Simulation summary

Formula  Space group  Case  Functional  Remark  Result
MgCd2ZnSe4  I-4, no. 82  electrons  HSE06 with spin–orbit coupling  -  thermoelectric power (TEP) at 300 K with doping of 1e+18 per cubic centimetre -254 μV/K; thermoelectric power (TEP) at 300 K with doping of 1e+19 per cubic centimetre -93 μV/K; thermoelectric power (TEP) at 300 K with doping of 1e+20 per cubic centimetre -24 μV/K
Ag2ZnSnTe2S2  Fmm2, no. 42  holes  r2SCAN with spin–orbit coupling  The undoped crystal's own electrons and holes change the coefficient by 10 μV/K or more up to 10²⁰ per cm³ at 300 K, up to 10²⁰ at 600 K and up to 10²⁰ at 900 K, and the second set's often at heavier doping and lower temperature too. Those values hang on the overlap, and on giving electrons and holes the same relaxation time. r2SCAN can close a real gap. HSE06 gives these bands a gap of 0.24 eV  thermoelectric power (TEP) at 300 K with doping of 1e+18 per cubic centimetre 19 μV/K; thermoelectric power (TEP) at 300 K with doping of 1e+19 per cubic centimetre 55 μV/K; thermoelectric power (TEP) at 300 K with doping of 1e+20 per cubic centimetre 165 μV/K; thermoelectric power (TEP) at 300 K with doping of 1e+21 per cubic centimetre 54 μV/K
strontium selenite  P21/m, no. 11  holes  HSE06 with spin–orbit coupling  -  thermoelectric power (TEP) at 300 K with doping of 1e+18 per cubic centimetre 675 μV/K; thermoelectric power (TEP) at 300 K with doping of 1e+19 per cubic centimetre 477 μV/K; thermoelectric power (TEP) at 300 K with doping of 1e+20 per cubic centimetre 282 μV/K; thermoelectric power (TEP) at 300 K with doping of 1e+21 per cubic centimetre 110 μV/K
AgPSe3F6  C2/m, no. 12  electrons  r2SCAN with spin–orbit coupling  -  thermoelectric power (TEP) at 300 K with doping of 1e+18 per cubic centimetre -610 μV/K; thermoelectric power (TEP) at 300 K with doping of 1e+19 per cubic centimetre -412 μV/K; thermoelectric power (TEP) at 300 K with doping of 1e+20 per cubic centimetre -219 μV/K; thermoelectric power (TEP) at 300 K with doping of 1e+21 per cubic centimetre -58 μV/K
LaBi3S6  P21/m, no. 11  electrons  HSE06 with spin–orbit coupling  -  thermoelectric power (TEP) at 300 K with doping of 1e+18 per cubic centimetre -488 μV/K; thermoelectric power (TEP) at 300 K with doping of 1e+19 per cubic centimetre -296 μV/K; thermoelectric power (TEP) at 300 K with doping of 1e+20 per cubic centimetre -135 μV/K
chalcopyrite lithium aluminum telluride  -  holes  HSE06 with spin–orbit coupling  -  thermoelectric power (TEP) at 300 K with doping of 1e+18 per cubic centimetre 430 μV/K; thermoelectric power (TEP) at 300 K with doping of 1e+19 per cubic centimetre 246 μV/K; thermoelectric power (TEP) at 300 K with doping of 1e+20 per cubic centimetre 124 μV/K; thermoelectric power (TEP) at 300 K with doping of 1e+21 per cubic centimetre 50 μV/K
cesium carbonate  Pnma, no. 62  electrons  r2SCAN with spin–orbit coupling  -  thermoelectric power (TEP) at 300 K with doping of 1e+18 per cubic centimetre -423 μV/K; thermoelectric power (TEP) at 300 K with doping of 1e+19 per cubic centimetre -231 μV/K; thermoelectric power (TEP) at 300 K with doping of 1e+20 per cubic centimetre -79 μV/K
CaBi2O4  Imma  holes  r2SCAN with spin–orbit coupling  -  thermoelectric power (TEP) at 300 K with doping of 1e+18 per cubic centimetre 626 μV/K; thermoelectric power (TEP) at 300 K with doping of 1e+19 per cubic centimetre 428 μV/K; thermoelectric power (TEP) at 300 K with doping of 1e+20 per cubic centimetre 236 μV/K; thermoelectric power (TEP) at 300 K with doping of 1e+21 per cubic centimetre 77 μV/K